First-principles data

r2SCAN+rVV10 run on C6H6N4 (P21/c) finished: stiffness coefficient c46 = 11.1 GPa
r2SCAN+rVV10 run on ZrVS₃Se (Pm), +1.5% [010] uniaxial strain, lateral dimensions fixed finished: D(E) averaged from about 0.2 eV below to about 0.2 eV above EF = 0.314 states/eV per atom, degree of spin polarisation around EF = 81.72 %, maximum atom-resolved spin moment = 1.315 μ_B